Simulation summary

Within r2SCAN, ZrCoGe3 (Cmmm, orthorhombic) is found to have a unit cell volume of 329.4 Å³, a number of formula units Z of 4 and a volume per atom of 16.47 Å³. Within PET-OMAD-S (machine-learned potential), Li3Mg (Fm-3m, cubic) is found to have a conventional cell volume (16 atoms) of 318.6 Å³. Within rigid-ion Morse (force field), Mg5ZnO6 (P31m, trigonal) is found to have a volume of the conventional unit cell of 143.9 Å³ and a number of formula units Z of 1. NaBiHf2O6 (Fm-3m, cubic) was studied in r2SCAN+rVV10, where its unit-cell volume equals 536.6 Å³ and its number of atoms in the cell equals 40. Y6Rh2Al (Immm, orthorhombic) was studied in r2SCAN, where its volume of the unit cell (Z = 4) equals 925.2 Å³. Within OFR2, MgAg2SiTeSe3 (Cm, monoclinic) is found to have a cell volume of 414.8 Å³ and a number of formula units Z of 2. Within PBEsol, MgPdSn (F-43m, cubic) is found to have a cell volume V (Z = 4) of 246.8 Å³. ZrTiSi2 (Pmc21) was studied in SevenNet-l3i5 (machine-learned potential), where its conventional cell volume equals 132.4 Å³, its number of formula units Z equals 2 and its volume per atom equals 16.55 Å³. Within MACE-MPA-0 (machine-learned potential), MnNi4Si4Ge2 (C2, monoclinic) is found to have a cell volume V of 310.5 Å³ and a number of formula units Z of 2. Zn2InPN4 (Pmn21, orthorhombic) was studied in HSE06, where its volume of the unit cell equals 184.2 Å³ and its number of atoms in the cell equals 16. BaMg2PtAu (I4mm, tetragonal) was studied in r2SCAN+D3(BJ), where its conventional cell volume (10 atoms) equals 233.7 Å³. Within r2SCAN, CrRu6Sn (P4/mmm) is found to have a volume of the unit cell of 113.2 Å³ and a number of formula units Z of 1.